SnGeS2 (P21/c), temperature: 600, bands: hse06, carriers: electrons, doping: 19
functional: phonons at Γ and the response to a field (r²SCAN+rVV10)
total (electronic + ionic) dielectric constant passed to AMSET: 24.9
effective polar optical phonon energy ħω_po: 30 meV

Sr₂GeI₂ (P2₁/m), temperature: 600, bands: hse06, carriers: electrons, doping: 19
functional: phonons at Γ and the response to a field (r²SCAN+rVV10)
total (electronic + ionic) dielectric constant passed to AMSET: 10.3
effective polar optical phonon energy ħω_po: 17 meV